Computed values

r2SCAN gives tetragonal La$_{2}$AgAu$_{3}$Zn$_{4}$ (P$\bar{4}$m2) an unscreened Drude plasma energy of 4.65 eV, a lowest of the three principal unscreened plasma energies of 3.30 eV, a position of the lowest plasmon resonance of 10.80 eV, a −ε$_{1}$/ε$_{2}$ at 633 nm of 0.75, a solar absorptance of an opaque sample of 30 % and a fraction of daylight transmitted by a 10-nm-thick film of 37 %.

MACE-MPA-0 (machine-learned potential) predicts that rhombohedral In$_{4}$Al$_{3}$P$_{2}$Sb$_{5}$ (R3m) has a G$_{VRH}$ of 19.67 GPa, a Hill Young's modulus E$_{H}$ of 51.92 GPa, a second-order elastic constant C$_{11}$ of 78.01 GPa, a second-order elastic constant C$_{12}$ of 33.84 GPa, a second-order elastic constant C$_{13}$ of 30.09 GPa and a second-order elastic constant C$_{33}$ of 88.21 GPa.

DD-RSH-CAM predicts that rhombohedral Mg$_{2}$GaAl$_{3}$O$_{8}$ (R3m) (+2.4% biaxial strain in the (10-10) plane, other dimensions held) has a calculated direct band gap of 6.846 eV.

HSE06 predicts that tetragonal ZrTiSi (I4/mmm) has an enthalpy of formation of -0.82 eV per atom.